With Boltzmann equation in r2SCAN+rVV10, with Rb's mass set to 133, we obtain for tetragonal RbLiZnS2 (I-4m2) (temperature: 300, grain: 50, mass of: Rb, mass: 133.0) a coherence fraction κC/(κP + κC) at 300 K from r2SCAN BTE calculations with one element's mass modified of 1.82 %, a Γ_4ph/Γ_total of heat-carrying phonons at 300 K (r2SCAN, BTE, mass of one element changed) of 16.2 %, a Λ50 at 300 K (phonon BTE, r2SCAN, mass of one element changed) of 39.4 nm, an a-axis lattice thermal conductivity κ_lat at 300 K with mass substitution on one element (r2SCAN, phonon BTE) of 3.87 W/(m K), a phonon thermal conductivity along the b axis at T = 300 K from r²SCAN Boltzmann transport calculations with the mass of one atomic species modified of 3.87 W/(m K) and a phonon thermal conductivity in the c direction at 300 K from the BTE with r2SCAN force constants and one element assigned a different mass of 2.24 W/(m K).

With Boltzmann equation in r2SCAN, with Na's mass set to 112, we obtain for ilmenite sodium bismuthate (R-3) (temperature: 300, mass of: Na, mass: 112.0) a coherence fraction κC/(κP + κC) at 300 K from r2SCAN BTE calculations with one element's mass modified of 3.91 %, a Γ_4ph/Γ_total of heat-carrying phonons at 300 K (r2SCAN, BTE, mass of one element changed) of 14.0 %, a Λ50 at 300 K (phonon BTE, r2SCAN, mass of one element changed) of 33.4 nm, an a-axis lattice thermal conductivity κ_lat at 300 K with mass substitution on one element (r2SCAN, phonon BTE) of 4.71 W/(m K), a phonon thermal conductivity along the b axis at T = 300 K from r²SCAN Boltzmann transport calculations with the mass of one atomic species modified of 4.71 W/(m K) and a phonon thermal conductivity in the c direction at 300 K from the BTE with r2SCAN force constants and one element assigned a different mass of 2.25 W/(m K).